| compound | symmetry | functional | remark | result |
|---|---|---|---|---|
| orthorhombic ordered W$_{0.25}$Mo$_{0.75}$S$_2$ | Pmm2, orthorhombic | GFN1-xTB (tight binding) | doubtful: it relaxed to a cell whose proportions differ from the given one's by over 8% | volume of the conventional unit cell 210.9 Å³; number of atoms in the cell 12; volume per atom 17.57 Å³ |
| trigonal NbMo$_2$ | P$\bar{3}$m1, trigonal | PBE | - | volume of the conventional unit cell (Z = 1) 49.76 Å³ |
| orthorhombic ordered TaSi$_{0.5}$Ge$_{0.5}$ | Pmmm, orthorhombic | PBEsol | - | volume of the conventional unit cell (4 atoms) 63.75 Å³ |
| LiCuO2 | Pmmn | r2SCAN+U+rVV10 | - | volume of the conventional unit cell 74.48 Å³; number of atoms in the cell 8 |
| CaHfNi2Sb2 | R3m | r2SCAN | - | volume of the conventional unit cell (hexagonal axes) 362.5 Å³; number of formula units Z 3 |
| trigonal Li$_2$Pd$_3$Ge | P$\bar{3}$m1, trigonal | r2SCAN | - | volume of the conventional unit cell (6 atoms) 80.34 Å³ |
| cubic TaMoW$_2$ | Fm$\bar{3}$m, cubic | r2SCAN | - | volume of the conventional unit cell (Z = 4) 260.9 Å³; volume per atom 16.31 Å³ |
| cubic Cu$_2$O (cuprous oxide) | Fd$\bar{3}$m, cubic | r2SCAN+rVV10 | - | volume of the conventional unit cell (Z = 8) 581.8 Å³ |
| orthorhombic Cr$_3$B$_4$ | Immm, orthorhombic | PBE | - | volume of the conventional unit cell 111.6 Å³; number of formula units Z 2 |
| monoclinic C$_8$H$_{28}$F$_{10}$N$_4$O$_2$Ti$_2$ | P2$_1$/c, monoclinic | LDA | not the ground state; doubtful | volume of the conventional unit cell 848.3 Å³; number of formula units Z 2; volume per atom 7.855 Å³ |
| orthorhombic MnPt$_6$Cu$_5$ | Cmmm, orthorhombic | r2SCAN | - | volume of the conventional unit cell 328.1 Å³; number of atoms in the cell 24 |
| orthorhombic B$_4$AlSbP$_2$As$_2$ | Imm2, orthorhombic | PBEsol | - | volume of the conventional unit cell (20 atoms) 297.5 Å³ |
| monoclinic Ca$_6$Si$_2$SO | C2/m, monoclinic | r2SCAN | - | volume of the conventional unit cell (20 atoms) 485.3 Å³; volume per atom 24.27 Å³ |
| Bi2O2S | P-3m1 | AM05 | - | volume of the conventional unit cell 91.13 Å³; number of formula units Z 1; volume per atom 18.23 Å³ |
| monoclinic In$_5$P$_2$Bi$_2$Sb | C2, monoclinic | GAM | - | volume of the conventional unit cell 696.0 Å³; number of atoms in the cell 20; volume per atom 34.80 Å³ |
| orthorhombic Mg$_5$TiIr$_6$ | Immm, orthorhombic | r2SCAN | - | volume of the conventional unit cell (Z = 2) 352.5 Å³ |
| monoclinic CsBiGeS$_4$ | P2$_1$/c, monoclinic | r2SCAN+rVV10 | - | volume of the conventional unit cell (Z = 4) 792.4 Å³ |
| tetragonal SrAlPdGe$_2$ | I$\bar{4}$m2, tetragonal | BLYP | - | volume of the conventional unit cell 219.1 Å³; number of atoms in the cell 10; volume per atom 21.91 Å³ |
| stannite-type copper zinc germanium selenide | - | PBEsol | - | volume of the conventional unit cell (Z = 2) 342.4 Å³ |
| tetragonal Ca$_9$W$_2$O$_9$ | I4/mmm, tetragonal | r2SCAN | - | volume of the conventional unit cell 562.4 Å³; number of atoms in the cell 40; volume per atom 14.06 Å³ |
| AlTaP2Cl2 | P2/m | PBEsol | - | volume of the conventional unit cell (Z = 1) 109.8 Å³ |
| trigonal RhNiCu | P3m1, trigonal | PBEsol | - | volume of the conventional unit cell (Z = 1) 35.95 Å³; volume per atom 11.98 Å³ |
| orthorhombic MgAl$_3$ | Cmmm, orthorhombic | PBE+D4 | - | volume of the conventional unit cell (Z = 2) 138.6 Å³ |
| rhombohedral K$_2$TaNbO$_6$ | R3m, rhombohedral | LDA | - | volume of the conventional unit cell (hexagonal axes) 370.8 Å³; number of formula units Z 3 |
| monoclinic HgTl$_2$PbBr$_4$ | C2/m, monoclinic | r2SCAN | - | volume of the conventional unit cell 552.6 Å³; number of formula units Z 2; volume per atom 34.54 Å³ |
| orthorhombic Fe$_2$PtPd$_2$Ni$_3$ | Pmm2, orthorhombic | PET-OMat-S (machine-learned potential) | - | volume of the conventional unit cell (Z = 1) 103.6 Å³ |
| cubic LiRuGa$_2$ | Fm$\bar{3}$m, cubic | LDA | - | volume of the conventional unit cell (16 atoms) 210.2 Å³; volume per atom 13.14 Å³ |
| CaNiO3 | I4/mcm | r2SCAN | - | volume of the conventional unit cell (20 atoms) 201.7 Å³ |
| tetragonal Mg$_2$PbSn$_2$S$_5$ | I4/mmm, tetragonal | PET-OMat-S (machine-learned potential) | - | volume of the conventional unit cell 461.1 Å³; number of formula units Z 2 |
| monoclinic SrPd$_4$As$_6$ | C2/c, monoclinic | r2SCAN | - | volume of the conventional unit cell 871.6 Å³; number of formula units Z 4 |
| BaNbO3 | P63/mmc | r2SCAN | - | volume of the conventional unit cell 425.4 Å³; number of formula units Z 6 |
| tetragonal SrNa$_2$SiTe$_4$ | I$\bar{4}$2m, tetragonal | r2SCAN | - | volume of the conventional unit cell (Z = 2) 546.2 Å³ |